Calculated properties

Formula	Symmetry	Case	Functional	Result	measured
beta-V2N	P-31m, trigonal	-	DFT-r2SCAN	ρλ along the worst axis 14.6 ×10⁻¹⁶ Ω m²	-
LaNi9Ge4	I4/mcm	-	DFT-r2SCAN	ωp 2.80 eV; Fermi velocity vF (rms) 2.15 ×10⁵ m/s; ρ0 × λ 14.9 ×10⁻¹⁶ Ω m²; lowest free-carrier plasma energy 2.57 eV; largest principal plasma frequency 3.20 eV; figure of merit ρλ along the optimal transport axis 11.3 ×10⁻¹⁶ Ω m²	-
tetragonal ordered IrIn0.5Al0.5	P4/mmm, tetragonal	-	DFT-r2SCAN	interband part of Im ε(ω) at a photon energy of 3 eV 12; interband part of Im ε(ω) at a photon energy of 5 eV 8.2	-
tetragonal CuSr2O4	I4/mmm, tetragonal	-	DFT-r2SCAN	electron-phonon coupling parameter λep 0.27; proportion of the total e-ph coupling strength λ carried by the three lowest-lying branches 4 %; Tc 0.00 K; Tc (anisotropic) 0.00 K; Sommerfeld constant γ including the electron-phonon factor (1 + λ) 3.2 mJ/(K² mol of formula units); sum of the spin-up and spin-down DOS at the Fermi energy 0.15 per eV per atom	superconducting temperature 95 K (maximum Tc, oxygen content 4-δ)
hexagonal ZnBaOTe	P63mc, hexagonal	-	DFT-HSE06	computed band-gap energy 3.05 eV	-
Sc3MgHf	P21/m	-	DFT-r2SCAN	Sc 3d PDOS per atom integrated over occupied states 1.9; Sc 3d-band center vs. EF (occupied states) -0.93 eV; Hf 5d PDOS per atom integrated over occupied states 3.3; Hf 5d-band center vs. EF (occupied states) -1.11 eV	-
diamond (C)	-	Cl_i, in the growth that favours it most	r2SCAN with HSE06 band edges	E_form at the VBM (q = +1) 21.09 eV; E_form at the VBM (q = 0) 22.98 eV; E_form at the VBM (q = -1) 26.08 eV	-
β-Y2NCl3	-	-	DFT-r2SCAN	rms atomic displacement of yttrium per Cartesian direction at 298 K 0.093 Å; rms atomic displacement of nitrogen per Cartesian direction at 298 K 0.096 Å; rms atomic displacement of chlorine per Cartesian direction at 298 K 0.111 Å	-